{"compound": "HfTeSe", "space_group": "Cm", "method": "r2SCAN+rVV10", "unit cell volume (18 atoms) [Å³]": 513.4}
{"compound": "Zn-Pb compound ZnPb3", "space_group": "P63/mmc, #194", "method": "DFT-LDA", "cell volume [Å³]": 208.6, "number of formula units Z": 2, "volume per atom [Å³]": 26.08}
{"compound": "TbScTe", "space_group": "P4/nmm", "method": "DFT (PBEsol)", "conventional cell volume [Å³]": 145.4, "number of formula units Z": 2}
{"compound": "CaBiS2F", "space_group": "P4/nmm, #129", "method": "PBE+D3(BJ)", "conventional cell volume [Å³]": 211.7, "number of formula units Z": 2}
{"compound": "strontium iron technetium oxide (Sr2FeTcO6)", "space_group": "I4/m, #87", "method": "r2SCAN+U", "cell volume V [Å³]": 242.6, "number of atoms in the cell": 20, "volume per atom [Å³]": 12.13}
{"compound": "Au-Ag compound AuAg", "space_group": "P-6m2, #187", "method": "HSE06 hybrid DFT", "unit cell volume (2 atoms) [Å³]": 43.97}
{"compound": "lithium fluoride", "space_group": "Fm-3m, #225", "method": "PET-OMAD-S (machine-learned potential)", "volume of the conventional unit cell (Z = 4) [Å³]": 64.12, "volume per atom [Å³]": 8.015}
{"compound": "Co-Rh compound CoRh2", "space_group": "P-3m1, #164", "method": "r2SCAN meta-GGA", "cell volume V (Z = 1) [Å³]": 38.94}
{"compound": "GeSn4S5", "space_group": "I4/mmm, #139", "method": "DFT (PBEsol)", "cell volume V [Å³]": 457.2, "number of atoms in the cell": 20}
{"compound": "SrIr5", "space_group": "P6/mmm", "method": "HSE06 hybrid DFT", "unit-cell volume [Å³]": 105.5, "number of atoms in the cell": 6}
{"compound": "scandium indium gallium nitride (Sc4InGaN2)", "space_group": "P-6m2, #187", "method": "PET-OMat-S (machine-learned potential)", "unit-cell volume [Å³]": 133.4, "number of formula units Z": 1, "volume per atom [Å³]": 16.67}
{"compound": "Ti2Ta4Nb5", "space_group": "P-1", "method": "r2SCAN meta-GGA", "cell volume V (11 atoms) [Å³]": 196.4}